Simulation summary

## KPd2P4 (I4/mmm)
DFT (r2SCAN) results
volume of the conventional unit cell: 273.1 Å³
number of atoms in the cell: 14
volume per atom: 19.51 Å³

## Cd2MgS3 (I-4m2)
DFT (PBEsol) results
unit cell volume: 288.1 Å³
number of atoms in the cell: 12

## Al5P3As2 (Imm2)
PET-MAD-S 1.6+D3(BJ) (machine-learned potential) results
unit cell volume (20 atoms): 422.8 Å³

## BLaS3 (Pna21)
hybrid DFT (HSE06) results
unit cell volume (20 atoms): 423.0 Å³

## Cs2SnCl2At2 (I4/mmm)
SCAN results
unit cell volume: 610.4 Å³
number of formula units Z: 2
volume per atom: 43.60 Å³

## Ag3HgY4 (P4/mmm)
DFT (r2SCAN) results
volume of the unit cell (8 atoms): 193.7 Å³

## MoTe2 (C2/m)
r2SCAN+D4 results
cell volume V: 317.4 Å³
number of formula units Z: 4

## BaCuO6Os (C2)
DFT (r2SCAN) results
conventional cell volume (Z = 2): 267.3 Å³

## RbLiAgF6 (P-31c)
PET-MAD-S 1.6 (machine-learned potential) results
unit cell volume (Z = 2): 299.4 Å³
volume per atom: 16.63 Å³

## AgInPt2 (P4/mmm)
DFT (r2SCAN) results
cell volume: 67.50 Å³
number of formula units Z: 1

## V2RuAg (P4/mmm)
DFT (r2SCAN) results
conventional cell volume: 174.1 Å³
number of atoms in the cell: 12

## Pd2Pt5Ag (Pbam)
DFT (r2SCAN) results
cell volume (Z = 2): 245.9 Å³

## BaCr2O7Sr2 (I4/mmm)
PBE+U results
unit-cell volume: 314.9 Å³
number of formula units Z: 2

## AgAl4Cu2 (I4mm)
DFT (PBEsol) results
unit cell volume (Z = 2): 204.4 Å³
volume per atom: 14.60 Å³

## InSc2Zr (P4/mmm)
optB88-vdW results
unit-cell volume (Z = 1): 91.79 Å³
volume per atom: 22.95 Å³

## MgCdS2 (I41/amd)
DFT-LDA results
unit cell volume: 291.2 Å³
number of formula units Z: 4